Simulation summary

Calculations on Hf₂ZnCaO₆ (P4/mmm) with GGA-PBE yield a cell volume V of 135.0 Å³, a number of formula units Z of 1 and a volume per atom of 13.50 Å³.
Calculations on Pb₆PAs₃ (R3̄m) with LDA yield a cell volume V (hexagonal axes) of 921.2 Å³ and a number of formula units Z of 3.
With PET-MAD-S 1.6 (machine-learned potential), we obtain for InAl₂AsBi₂ (Cm) a cell volume V of 367.2 Å³ and a number of atoms in the cell of 12.
Calculations on Nb₃TeIBr₃Cl₃ (Cm) with r2SCAN+rVV10 yield a cell volume V of 593.3 Å³ and a number of formula units Z of 2.
With r2SCAN+D3(BJ)-ATM, we obtain for TiAlRu (Pmma) a cell volume V of 356.7 Å³ and a number of formula units Z of 8.
With r²SCAN, we obtain for O3-RhNaO₂ a cell volume V (hexagonal axes, 12 atoms) of 128.5 Å³.
Calculations on face-centered cubic Ir with SevenNet-l3i5 (machine-learned potential) yield a cell volume V of 58.23 Å³, a number of atoms in the cell of 4 and a volume per atom of 14.56 Å³.
Calculations on spinel In₂CdO₄ (Fd3̄m) with LDA yield a cell volume V (56 atoms) of 766.5 Å³.
Calculations on NbPt2Se6 (P-3m1) with rev-vdW-DF2 yield a cell volume V (Z = 1) of 194.4 Å³ and a volume per atom of 21.60 Å³.
Calculations on Sn₂InAu (P3̄m1) with GGA-PBEsol yield a cell volume V of 102.2 Å³ and a number of formula units Z of 1.
Calculations on CsSbI₄ (Cmmm) with GGA-PBEsol yield a cell volume V of 633.3 Å³ and a number of atoms in the cell of 12.
Calculations on Pt₂VS₄Te₂ (C2/m) with rev-vdW-DF2 yield a cell volume V (Z = 2) of 387.7 Å³.